{"compound": "ZnGaCr₄Se₈", "space_group": "F4̄3m, cubic", "method": "r2SCAN", "formation energy relative to the convex hull [meV per atom]": 18, "atomization energy per atom [eV per atom]": 3.56, "electronic density of states at the Fermi level N(E_F) [per eV per atom]": 0.38, "bare Sommerfeld coefficient [mJ/(mol K²)]": 12.7, "calculated density [g/cc]": 5.43}